Calculated properties

DFT-LDA run on LiAg₂VS₃Se (space group Cm, #8) finished: conventional cell volume (Z = 2) = 386.1 Å³
PET-OMat-S (machine-learned potential) run on PrOCl (space group P4/nmm, #129) finished: unit cell volume (Z = 2) = 115.8 Å³, volume per atom = 19.30 Å³
Stillinger-Weber (force field) run on CdHg₂Zn₂Te₅ (space group I4̄m2, #119) finished: unit-cell volume = 630.2 Å³, number of formula units Z = 2
MACE-MPA-0 (machine-learned potential) run on Zr₈NbMoGa₆ (space group I4̄2m, #121) finished: unit-cell volume = 607.9 Å³, number of atoms in the cell = 32, volume per atom = 19.00 Å³
AM05 run on portlandite Ca(OH)₂ finished: unit cell volume (5 atoms) = 54.35 Å³
r2SCAN+rVV10 run on calcite-type ScBO₃ finished: volume of the unit cell (hexagonal axes) = 298.2 Å³, number of atoms in the cell = 30, volume per atom = 9.940 Å³
r2SCAN meta-GGA run on FeNi5 (space group P4/mmm) finished: volume of the conventional unit cell (Z = 1) = 64.33 Å³
r2SCAN+rVV10 run on Li₂BaGeSe₄ (space group I4̄2m, #121) finished: cell volume V (16 atoms) = 406.2 Å³